- Ca₂Au₃ intermetallic (I4/mmm): r2SCAN, for the best-conducting or the mean polarisation (remark: above a zero of ε1 at 0.99 eV that is too damped to count) lowest plasmon energy ħω_p (highest-conductivity or averaged polarization) 10.46 eV